DFT (r2SCAN) run on orthorhombic Sr2YCu2AlO7 (Ima2, #46) (remark: without LO-TO splitting) finished: top zone-centre optical mode = 812 cm^-1
DFT (r2SCAN) run on KNOF2 (Pnma) (remark: without LO-TO splitting) finished: top zone-centre optical mode = 2061 cm^-1
DFT (PBEsol) run on rhombohedral SrSb2Sc2O7 (R32, #155) (remark: without LO-TO splitting) finished: top zone-centre optical mode = 802 cm^-1
SevenNet-l3i5 (machine-learned potential) run on Fe5CoPt4 (Cmmm) (remark: without LO-TO splitting) finished: top zone-centre optical mode = 255 cm^-1
DFT (PBEsol) run on GaScInN3 (Imm2) (remark: without LO-TO splitting) finished: top zone-centre optical mode = 573 cm^-1
DFT (r2SCAN) run on hexagonal RbBeAs (P-6m2, #187) (remark: without LO-TO splitting) finished: top zone-centre optical mode = 525 cm^-1
PET-OMAD-S (machine-learned potential) run on Ba2GaSn6 (Fm-3m) (remark: without LO-TO splitting) finished: top zone-centre optical mode = 150 cm^-1
HSEsol run on tetragonal VNi2Si2 (I4/mmm, #139) (remark: without LO-TO splitting) finished: top zone-centre optical mode = 606 cm^-1
DFT (PBEsol) run on orthorhombic FePt2 (Immm, #71) (remark: without LO-TO splitting) finished: top zone-centre optical mode = 220 cm^-1
optPBE-vdW run on Ba4N2HCl (R-3m) (remark: without LO-TO splitting) finished: top zone-centre optical mode = 725 cm^-1
PET-MAD-S 1.6 (machine-learned potential) run on tetragonal ScAgGe2 (P4/nmm, #129) (remark: without LO-TO splitting) finished: top zone-centre optical mode = 235 cm^-1
DFT (PBEsol) run on trigonal SrCa2S3 (P-3m1, #164) (remark: without LO-TO splitting) finished: top zone-centre optical mode = 307 cm^-1